Simulation summary

crystal, symmetry, theory, result
cesium hexafluoroiodate(V), "R-3, no. 148", MS1, unit cell volume (hexagonal axes) 480.0 Å³; number of formula units Z 3
ZnCd2HgS3Se, "Pm, no. 6", DFT-PBEsol, unit cell volume 193.5 Å³; number of atoms in the cell 8